{"formula": "KEu(SO4)F", "sg": "P-1", "xc": "r2SCAN meta-GGA", "calculated minimum direct band gap [eV]": 0.96}
{"formula": "monoclinic Ag2AlGa2HO6", "sg": "P21/m, #11", "xc": "HSE06 hybrid DFT", "calculated minimum direct band gap [eV]": 2.93, "calculated band gap with SOC [eV]": 2.88}
{"formula": "Zn2SnO4", "sg": "P4122", "xc": "HSE06 hybrid DFT", "calculated minimum direct band gap [eV]": 3.26}
{"formula": "Gd2I5", "sg": "P21/m", "xc": "r2SCAN+rVV10", "calculated minimum direct band gap [eV]": 0.60, "calculated band gap with SOC [eV]": 0.20}
{"formula": "tavorite-type FFeLiO4S", "xc": "HSE06 hybrid DFT", "calculated minimum direct band gap [eV]": 4.18}
{"formula": "Lu2(CN2)3", "sg": "R-3c", "xc": "HSE06 hybrid DFT", "calculated minimum direct band gap [eV]": 5.50, "calculated band gap with SOC [eV]": 5.37}
{"formula": "tetragonal Be4CdTe5", "sg": "I-4m2, #119", "xc": "HSE06 hybrid DFT", "calculated minimum direct band gap [eV]": 2.47, "calculated band gap with SOC [eV]": 2.20, "calculated Eg^dir (with SOC) [eV]": 2.20}
{"formula": "orthorhombic HfO7P2", "sg": "P212121, #19", "xc": "HSE06 hybrid DFT", "calculated minimum direct band gap [eV]": 7.32, "calculated band gap with SOC [eV]": 7.23}
{"formula": "Na3V3O8", "sg": "C2/m", "xc": "HSE06 hybrid DFT", "calculated minimum direct band gap [eV]": 3.00}
{"formula": "tetragonal KPb", "sg": "I41/acd, #142", "xc": "HSE06 hybrid DFT", "calculated minimum direct band gap [eV]": 0.99, "calculated band gap with SOC [eV]": 0.76, "calculated Eg^dir (with SOC) [eV]": 0.89}
{"formula": "orthorhombic S3YYb", "sg": "Cmcm, #63", "xc": "r2SCAN meta-GGA", "calculated minimum direct band gap [eV]": 0.18, "calculated band gap with SOC [eV]": 0.08}
{"formula": "monoclinic C17H18Br2N2O", "sg": "C2/c, #15", "xc": "HSE06 hybrid DFT", "calculated minimum direct band gap [eV]": 2.94, "calculated band gap with SOC [eV]": 2.90}